First-principles data

- CuSnAsSe3 (P21/m): r2SCAN ΔEf -0.18 eV per atom
- Zn(0001)/MgO(100) interface: r2SCAN+rVV10 smallest cross-interface atomic separation 2.22 Å, interfacial dipole 1.21 eV
- MgAgGa (P-6m2, #187): r2SCAN bandwidth of hyperbolic dispersion 0.00 eV, average interband ε₂ between 800 and 2500 nm 30
- PdSbSe (P213, #198): PBEsol + SOC electron-phonon resistivity at 300 K 39.0 μΩ·cm
- P63/mmc Nd(0001) on R-3m LaCuO2(01-12): r2SCAN+rVV10 smallest cross-interface atomic separation 2.28 Å, interfacial dipole 0.86 eV
- Ti4NbBi4 (I4/m, #87): r2SCAN average net Bader charge per Ti atom 1.09 e, average net Bader charge per Nb atom -0.21 e, average net Bader charge per Bi atom -1.04 e
- PtRh2 (I4/mmm, #139): SCAN V/N 13.9 Å³/atom
- IrSi2 (I4/mcm, #140): HSE06 theoretical bandgap 0.00 eV